ZnY2S4 thiospinel by r²SCAN → electron Frohlich coupling 0.990, electron polaron binding 39 meV, electron polaron mass 0.32 m_e, hole Frohlich coupling 1.81, hole polaron binding 72 meV, hole polaron mass 1.5 m_e